Calculated properties

With DFT-HSE06, we obtain for the Al–Mg complex (Al_Sc–Mg_Sc) in cubic Sc₂O₃ (remark: the host may rearrange around Al_Sc–Mg_Sc(+2); another spin is within 0.1 eV) a magnetic moment (q = +2) of 3 Bohr magnetons.

With DFT-r2SCAN, we obtain for Cu₃(AsO₄)₂(100) surface (#2) (outermost layer half a plane of Cu, subsurface O, O, Cu, O and As) a shift of the outer Cu atoms toward the vacuum, relative to the slab midplane of -0.99 Å.

With DFT-r2SCAN, we obtain for type-II clathrate Ge(100) surface (outermost layer 2 Ge, subsurface 4 Ge) a workfunction of 5.05 eV. In experiments on Ge (diamond, Fd-3m), the work function is 5 eV.

Calculations on CuGa₄AlTe₈ (#111) with DFT-PBEsol (remark: without LO-TO splitting) yield a highest phonon wavenumber at q = 0 (without LO–TO splitting) of 312 1/cm.

With r2SCAN+rVV10, we obtain for a-(Ta₂O₅)₀.₃(Nb₂O₅)₀.₂₃₈(HfO₂)₀.₂₇₇(GeO₂)₀.₁₈₅ (remark: a learned potential made the glass) a volumetric mass density of 6.241 g/cm3, an E-modulus of 86.199 GPa, an average coordination number of the cations of 5.536, a mean nearest-neighbour bond distance of 1.968 Å and a formation energy E_f of -2.925 eV atom⁻¹.

Calculations on hole-type charge carriers in Cd₂ZnTe₃ (#9) with HSE06 + SOC yield a (PF/τ)_max (300 K) of 5.7 ×10¹⁰ W/(m K² s), a (PF/τ)_max (600 K) of 17 ×10¹⁰ W/(m K² s) and a (PF/τ)_max (900 K) of 30 ×10¹⁰ W/(m K² s).

With DFT-r2SCAN, we obtain for amorphous W60B20N20 (remark: a learned potential made the glass) a KG electrical resistivity at 300 K of 200 μΩ·cm.

Calculations on interstitial H in β-HfMo2O8 (C2/c) with r2SCAN with HSE06 band edges yield a N_unpaired (q = +1) of 0.00 and a N_unpaired (q = 0) of 1.